Calculated properties

## AuCs2AsCl6 (space group Fm-3m)
PET-MAD-S 1.6 (machine-learned potential) results
conventional cell volume (Z = 4): 1130 Å³

## In5LiS8 (space group F-43m)
r²SCAN+rVV10 results
unit cell volume: 1255 Å³
number of formula units Z: 4

## BiSr3O3I3 (space group P2_1/m)
r²SCAN+rVV10 results
unit cell volume (Z = 2): 582.0 Å³

## Al4CuNi (space group P3m1)
MS-B86bl results
cell volume: 84.64 Å³
number of formula units Z: 1